| compound | space group | theory | result |
|---|---|---|---|
| Al1 Ga1 N4 Sc2 | P4mm | r2SCAN meta-GGA | unit cell volume (8 atoms) 81.86 Å³; volume per atom 10.23 Å³ |
| Co1 Ni1 Si2 W2 | Cmcm | r2SCAN meta-GGA | unit cell volume 289.2 Å³; number of formula units Z 4 |
| ferroelectric LiNbO3 | - | DFT (PBEsol) | unit cell volume (hexagonal axes, Z = 6) 315.6 Å³; volume per atom 10.52 Å³ |
| C1 N4 Zr5 | P-6m2 | DFT (PBEsol) | unit cell volume (Z = 1) 122.9 Å³ |
| Ti2Rh2CoCuAl2 | P-4m2 | HSE06 hybrid DFT | unit cell volume 109.1 Å³; number of formula units Z 1 |
| chalcopyrite MgGeAs2 | - | PET-MAD-S 1.6 (machine-learned potential) | unit cell volume (16 atoms) 396.8 Å³ |
| Nb4 Ti1 | I4/m | DFT (PBEsol) | unit cell volume 173.0 Å³; number of formula units Z 2 |
| Al4 Ga3 Tl1 | R-3m | MACE-MPA-0 (machine-learned potential) | unit cell volume (hexagonal axes, 24 atoms) 458.8 Å³ |